Calculated properties

| compound | symmetry | system | theory | result |
|---|---|---|---|---|
| Fe4Co4PtNi | Amm2 | -4.5% uniaxial strain along [001] | DFT (PBEsol) | longest Fe–X distance (X = first-shell neighbor) 2.553 Å; mean lateral strain ε_lat 1.784 % |
| post-perovskite Fe2O3 | - | - | r2SCAN meta-GGA | longest Fe–X distance (X = first-shell neighbor) 2.567 Å |